Simulation summary

r²SCAN gives Sr4MgAg3 in No. 25 an elastic stiffness C11 of 33.8 GPa, an elastic stiffness C12 of 21.5 GPa, an elastic stiffness C13 of 20.8 GPa, an elastic stiffness C22 of 42.1 GPa, an elastic stiffness C23 of 21.7 GPa and an elastic stiffness C33 of 35.8 GPa.